C9H5N3S (space group P-1); DFT-HSE06; theoretical E_g 3.23 eV
Ba5Co5O14 (space group C2); DFT-HSE06; theoretical E_g 2.47 eV
TaNbBi2 (space group Pmm2); r²SCAN-L; theoretical E_g 0.00 eV
CsTl2PBr6 (space group R3m); DFT-HSE06; theoretical E_g 2.90 eV